compound, symmetry, system, theory, remark, result
CdPt4Ba, No. 216, +1% isotropic strain within the (001) plane, HSE06 hybrid DFT, -, lowest optical phonon at the zone centre (negative if imaginary) 60.32 cm⁻¹
In2CuAu7Sb2, No. 12, "neutral Cu on the In site, 24-atom cell, chemical potentials of the pure elements", HSE06 hybrid DFT, doubtful: it includes the strain energy of another functional's geometry, formation energy 1.23 eV
LaZnPO, P4/nmm, "(101) surface, ending in La over ZnO", r2SCAN meta-GGA, -, surface energy 0.89 J/m2
BiAg5F8, No. 12, -, DFT (PBEsol), -, density 6.640 g/cm³; mean distance to the nearest neighbour 2.299 Å; lattice constant a 9.675 Å; lattice constant b 7.528 Å; lattice constant c 7.235 Å; β of the conventional cell 121.3 °
MgAlSc8Cd2Zn4, P2/m, -, r2SCAN meta-GGA, -, volume 20.1 Å³/atom
Nb4GaAlC2, P-6m2, -, r2SCAN meta-GGA, -, volume 14.5 Å³/atom
SrGeO3, No. 221, -, GAM, -, density of states within about 0.2 eV of the Fermi level 0.130 states/eV per atom
Hg3PbSSe3, No. 156, -3% isotropic strain within the (0001) plane, DFT (PBEsol), -, "energy relative to the unstrained cell 12.29 meV/atom; mean in-plane stress, positive in tension -2.199 GPa"
SnGaZn, No. 107, -, r2SCAN meta-GGA, -, mean Bader charge (Zn) 0.03 e; mean Bader charge (Ga) -0.03 e; mean Bader charge (Sn) 0.00 e
PtCo5NbTi, No. 25, -, PBEsol+DMFT, -, largest lasting moment of a d shell in the paramagnet 0.324 μB; largest instantaneous moment of a d shell 1.726 μB; mass enhancement of the quasiparticles 1.539
Sc3HfN4, Cmmm, -, r2SCAN meta-GGA, -, least plasma energy over polarisations 5.05 eV; ratio of the second-greatest to the greatest of the three principal plasma energies 1; share of sunlight that a flat surface absorbs 46 %; transmittance of daylight through a film 10 nm thick 95 %; plasmonic quality −ε1/ε2 at 633 nm 0.00; reflectance at 633 nm 1 %
HfCo2Ge, No. 225, -, r2SCAN meta-GGA, -, states at Fermi level with spin-orbit coupling 0.17 per eV per atom
SrCa2Rh6P6, Immm, -, r2SCAN meta-GGA, -, interband ε2 (0.5 eV) 71; interband ε2 (0.75 eV) 40; interband ε2 (1 eV) 26; interband ε2 (1.25 eV) 20; interband ε2 (1.5 eV) 16; interband ε2 (2 eV) 13
"ZnAl2O4 (100)/NbFeSb (100) heterojunction, coincidence cell 2", -, -, r²SCAN+rVV10 with HSE06 band edges, -, valence offset (film less substrate) -3.77 eV; conduction offset (film less substrate) 1.01 eV
InSc2P, No. 166, -, r2SCAN meta-GGA, -, volume 21.9 Å³/atom
La2NiGe2, C2/m, -, r2SCAN meta-GGA, -, field gradient Vzz (Ni) 1.68 ×10²¹ V/m²; field gradient's asymmetry (Ni) 0.15; quadrupole coupling size (Ni) 6.59 MHz; highest NQR line (Ni) 3.31 MHz
SnBi2CaO8, No. 65, -, r2SCAN meta-GGA, -, "electrons per atom (filled shells, Sn 5p) 0.9; band centre from the valence band top (filled shells, Sn 5p) -3.72 eV; electrons per atom (filled shells, O 2p) 5.0; band centre from the valence band top (filled shells, O 2p) -2.02 eV"
Zn2GeSiP4(001), No. 82, "half a layer of P termination above ZnGe, from the bulk band edges", r2SCAN meta-GGA, -, surface ionization energy 5.67 eV
GaPbNaF6, No. 149, -, r²SCAN with spin–orbit coupling, -, r2SCAN gap with the coupling 4.83 eV
Ca2Pt, R-3m, on the lattice of Ba2Pt, HSE06 hybrid DFT, -, calculated band gap 0.00 eV
YNb0.35Ta0.65O4, C2/c, random alloy, HSE06 hybrid DFT, -, calculated band gap with spin-orbit coupling 5.34 eV; calculated least direct gap 5.62 eV; calculated gap bowing 1.06 eV
HgZnSSe, No. 156, -, r2SCAN meta-GGA, -, lowest optical phonon at the zone centre (negative if imaginary) 34.63 cm⁻¹
LiNa4Br5, No. 12, -, r²SCAN+rVV10, -, energy above hull 8 meV/atom; cohesive energy 3.14 eV/atom; density 3.37 g/cm³
TiBrCl3, No. 31, -, r²SCAN+rVV10, -, energy above hull 13 meV/atom; cohesive energy 3.81 eV/atom; density 2.57 g/cm³